Simulation summary

We ran DFT-HSE06 on Ge<sub>2</sub>HfN<sub>8</sub>Si<sub>3</sub> [No. 9] and found that its CBM effective mass is 0.42 m0.
We ran DFT-r2SCAN on AgCaLaTe<sub>3</sub> [No. 11] and found that its calculated minimum direct band gap is 1.170 eV.
When Ga<sub>2</sub>MnMoO<sub>6</sub> [No. 15] is calculated with r2SCAN+U, the 1D u<sub>rms</sub>(Mn) at 298 K is 0.082 Å, the 1D u<sub>rms</sub>(Ga) at 298 K is 0.068 Å, the 1D u<sub>rms</sub>(Mo) at 298 K is 0.061 Å and the 1D u<sub>rms</sub>(O) at 298 K is 0.081 Å.
We ran DFT-r2SCAN on Cu<sub>3</sub>K<sub>3</sub>P<sub>2</sub> [No. 166] and found that its electron Fröhlich coupling constant is 1.19, its E<sub>b</sub> (electron polaron) is 22 meV, its polaron mass for electrons is 0.56 m0, its hole Fröhlich coupling constant is 1.91, its hole-polaron binding energy E<sub>b</sub> is 36 meV and its polaron mass for holes is 1.6 m0.
We ran r2SCAN+rVV10 on KRbSe<sub>3</sub>Si [No. 12] and found that its E(VB) − E(VB−1) is 0.03 eV.
When β-KBiP2Se6 is calculated with r2SCAN+rVV10 shifted to the HSE06 gap, the long-wavelength refractive index is 2.82, the optical permittivity ε<sub>opt</sub> is 7.94, the real part of the complex refractive index at 589 nm is 3.18, the optical birefringence (λ → ∞) is 0.081, the birefringence Δn at 589 nm is 0.092 and the E<sub>onset</sub> (direct absorption, α = 1/μm) is 2.67 eV.
When CrGaMgS<sub>4</sub> [No. 74] is calculated with DFT-r2SCAN, the CBM effective mass is 0.44 m0.
When O<sub>10</sub>SnTi<sub>4</sub> [No. 2] is calculated with DFT-r2SCAN (remark: has imaginary modes), the wavenumber of the most imaginary phonon mode is -97 1/cm, the maximum phonon frequency is 810 1/cm and the highest zone-centre LO frequency is 808 1/cm.
When HgLi<sub>2</sub>Se<sub>4</sub>Sn [No. 121] is calculated with r2SCAN+rVV10 shifted to the HSE06 gap, the calculated absorption onset relative to the band gap is 0.04 eV, the E<sub>onset</sub> (direct absorption, α = 10/μm) is 2.77 eV, the direct contribution to the absorption coefficient at 589 nm is 3.9 per μm and the ideal PCE at 0.5 μm absorber thickness (direct transitions only) is 25.5 %.
We ran DFT-r2SCAN on SrTiPd6 [P4/mmm] and found that its Sr 4d contribution to N(E<sub>F</sub>) in states per eV per Sr atom is 0.33, its Ti 3d contribution to N(E<sub>F</sub>) in states per eV per Ti atom is 0.70 and its Pd 4d contribution to N(E<sub>F</sub>) in states per eV per Pd atom is 0.27.
We ran DFT-r2SCAN on BiKSn [No. 160] and found that its V/N is 39 A^3/atom.
When AuI(001) covered by Al(100) is calculated with r2SCAN+rVV10, the shortest interfacial contact distance is 3.52 Å and the interface dipole (ID) is 0.153 eV.
We ran r2SCAN with HSE06 band edges on Ni on Y's site in beta-Y2Si2O7 [C2/m] and found that its photoluminescence linewidth at room temperature for recombination of a conduction-band electron with the defect in charge state 0 is 0.62 eV.
When Cd<sub>3</sub>HgTe<sub>4</sub> [No. 25] is calculated with DFT-r2SCAN (remark: without LO-TO splitting), the ω<sub>max</sub>(Γ) is 151 1/cm.
When Cu<sub>2</sub>Se<sub>3</sub>Ti [No. 21] (temperature: 600, bands: hse06, carriers: holes, doping: 19) is calculated with strained cells' levels (r2SCAN, without spin-orbit coupling), the DP constant for holes is 0.9 eV.
We ran DFT-r2SCAN on a neutral Ti vacancy in BiTi8O7 [Cmmm] (site 4h at 0.33 0 0.5, Ti-rich) and found that its unrelaxed defect formation energy is 1.86 eV.
When Li2AlO(BO3) [P21/c] (at 300 K) is calculated with DFT-r2SCAN, the phonon frequency at which cumulative κ<sub>lat</sub> reaches 50% of the total is 72 1/cm and the phonon frequency at which cumulative κ<sub>lat</sub> reaches 90% of the total is 168 1/cm.
We ran r2SCAN+rVV10 on Bi<sub>4</sub>SnY<sub>5</sub> [No. 87] and found that its optical dielectric constant (real part, 633 nm) is 5.5 and its imaginary part of the dielectric function at 633 nm is 9.2.
When S<sub>2</sub>Se<sub>4</sub>Zr<sub>3</sub> [No. 156] is calculated with r2SCAN+D3(BJ), the formation energy from the elements is -1.7 eV/atom.
We ran SevenNet-0+D3(BJ) (machine-learned potential) on TeZn [No. 181] (+2.4% equibiaxial strain in (11-20)) and found that its lowest zone-center optical phonon frequency (negative if imaginary) is 34.08 1/cm.
When BaAu2SiS4 [I222] (at 300 K) is calculated with r2SCAN+rVV10, the single-grain lattice thermal conductivity κ<sub>l</sub> (a axis, 100 nm grain) is 2.1 W m-1 K-1, the single-grain lattice thermal conductivity κ<sub>l</sub> (b axis, 100 nm grain) is 0.56 W m-1 K-1 and the lattice thermal conductivity along the c axis within a single 100 nm grain is 1.0 W m-1 K-1.
We ran PET-OMat-S (machine-learned potential) on BCr<sub>2</sub>Zn [No. 194] and found that its lowest zone-center optical phonon frequency (negative if imaginary) is 85.84 1/cm.
We ran r2SCAN+rVV10 on AuBaSbSr [No. 216] and found that its K/μ is 1.92, its compressional wave velocity is 3.10 km s⁻¹, its S-wave velocity V<sub>S</sub> is 1.72 km s⁻¹, its average sound speed v<sub>avg</sub> is 1.91 km s⁻¹, its Debye temperature T<sub>D</sub> is 179 K and its κ<sub>min</sub> is 0.36 W m-1 K-1.
We ran r2SCAN+rVV10 on cubic TiN(100) on top of cubic Tl2PtCl6(100) and found that its shortest interfacial contact distance is 2.62 Å and its interface dipole (ID) is -1.96 eV.